Calculated properties

Calculations on SrAl2SnO6 (R32) with rigid-ion Morse (force field) yield a conventional cell volume (hexagonal axes) of 315.4 Å³ and a number of formula units Z of 3.